{"compound": "NdTe2Se", "space_group": "Cmcm", "method": "r2SCAN+rVV10", "remark": "4f levels left out", "formation energy relative to the convex hull [meV per atom]": 5, "DOS at the Fermi level [per eV per atom]": 0.16, "bare electronic specific heat coefficient γ [mJ/(mol K²)]": 1.48, "crystal density [g/cm^3]": 6.84, "formation enthalpy with spin-orbit coupling [eV atom⁻¹]": -1.328}
{"compound": "calcium niobium oxide CaNb2O6", "space_group": "C2/m", "method": "PBEsol", "lowest ω_opt(Γ) (< 0 if imaginary) [cm-1]": 140.2, "ε∞ (isotropic average)": 4.292, "mean coefficient of linear thermal expansion at T = 300 K [ppm/°C]": 4.954, "overall Grueneisen parameter (T = 300 K)": 0.623, "heat capacity Cp at 300 K [J/(mol K)]": 171.27, "entropy at 298.15 K [J/(mol K)]": 177.84, "experimental value": "CaNb2O6 (Pbcn): heat capacity = 171.8 J/(mol K) (298.15 K), standard entropy = 167.3 J/(mol K) (298.15 K, low-temperature heat capacity)"}